{"formula": "GeNbVTe₄", "sg": "P2₁, no. 4", "xc": "r²SCAN+rVV10", "net moment per formula unit [μB]": 0.00}
{"formula": "CdBe₅Se₆", "sg": "P2₁, no. 4", "xc": "HSE06 hybrid DFT", "net moment per formula unit [μB]": 0.00}
{"formula": "Ca2Ge3O8", "sg": "R-3c", "xc": "r2SCAN meta-GGA", "net moment per formula unit [μB]": 0.00}
{"formula": "NiRhF6", "sg": "P312", "xc": "TPSS", "net moment per formula unit [μB]": 3.01}
{"formula": "BaRuO₄", "sg": "I4₁/a, no. 88", "xc": "r2SCAN meta-GGA", "net moment per formula unit [μB]": 0.00}
{"formula": "LiHf₄N₅", "sg": "Immm, no. 71", "xc": "r2SCAN meta-GGA", "net moment per formula unit [μB]": 0.00}
{"formula": "NaGaO₂ (sodium gallate)", "sg": "Fd3̄m, no. 227", "xc": "r²SCAN+rVV10", "net moment per formula unit [μB]": 0.00}
{"formula": "ZrOsGe", "sg": "P-62m", "xc": "r2SCAN meta-GGA", "net moment per formula unit [μB]": 0.00}
{"formula": "antiperovskite Ti₃AlC", "xc": "r2SCAN meta-GGA", "net moment per formula unit [μB]": 0.00}
{"formula": "elpasolite dipotassium sodium hexafluoroaluminate", "xc": "r²SCAN0", "net moment per formula unit [μB]": 0.00}
{"formula": "WTi₂VO₈", "sg": "Pmmm, no. 47", "xc": "WC", "remark": "another spin order may be lower", "net moment per formula unit [μB]": 1.86}
{"formula": "Cs₂AuF₅", "sg": "C2/m, no. 12", "xc": "r2SCAN meta-GGA", "net moment per formula unit [μB]": 0.00}
{"formula": "ZnFeCr₄O₈", "sg": "F4̄3m, no. 216", "xc": "r2SCAN meta-GGA", "remark": "the magnetic order is undecided", "net moment per formula unit [μB]": 2.00}
{"formula": "FeCr₂PtO₆", "sg": "Cmmm, no. 65", "xc": "r2SCAN meta-GGA", "remark": "another spin order may be lower", "net moment per formula unit [μB]": 10.19}
{"formula": "TiTe₅", "sg": "Cmcm, no. 63", "xc": "r²SCAN+rVV10", "net moment per formula unit [μB]": 0.00}
{"formula": "LaCo4Ga8", "sg": "I4/mmm", "xc": "r2SCAN meta-GGA", "net moment per formula unit [μB]": 5.37}